DFT-r2SCAN predicts that MoAl5 [R-3c] has a Mo 4d electron count per atom (filled states) of 5.8, a DOS-weighted average of E − EF over occupied Mo 4d states of -2.44 eV, an Al 3p electron count per atom (filled states) of 2.1 and a DOS-weighted average of E − EF over occupied Al 3p states of -4.60 eV.

DFT-r2SCAN predicts that Sr7Ir4O19 [P-1] has an Ir 5d electron count per atom (filled states) of 6.0, a normalized first moment of the occupied Ir 5d projected density of states about the VBM of -5.18 eV, an O 2p electron count per atom (filled states) of 5.0 and a normalized first moment of the occupied O 2p projected density of states about the VBM of -3.04 eV.

DFT-r2SCAN gives K3P6N11 [P4132] a K 3p electron count per atom (filled states) of 6.0, a normalized first moment of the occupied K 3p projected density of states about the VBM of -12.54 eV, a P 3p electron count per atom (filled states) of 1.5, a normalized first moment of the occupied P 3p projected density of states about the VBM of -6.75 eV, a N 2p electron count per atom (filled states) of 4.4 and a normalized first moment of the occupied N 2p projected density of states about the VBM of -3.41 eV.

DFT-r2SCAN gives YScMn2Si2C [Cm] an Y 4d electron count per atom (filled states) of 2.2, a Sc 3d electron count per atom (filled states) of 1.8, a DOS-weighted average of E − EF over occupied Sc 3d states of -2.38 eV, a Mn 3d electron count per atom (filled states) of 5.8, a DOS-weighted average of E − EF over occupied Mn 3d states of -2.76 eV and a Si 3p electron count per atom (filled states) of 3.2.